Computed values

According to r2SCAN+rVV10, LaRu2 (110) on top of VTc (110) has a work of separation per unit area of 4.89 J/m^2, a shortest interfacial contact distance of 2.32 Å and a ΔΦ (LaRu2 relative to VTc) of -1.12 eV.
At the r2SCAN+rVV10 level, ZrS3 (001) on top of HfSiO4 (101) shows a work of separation per unit area of 0.49 J/m^2, a shortest interfacial contact distance of 2.88 Å and a dipole-induced potential shift at the interface of -0.45 eV.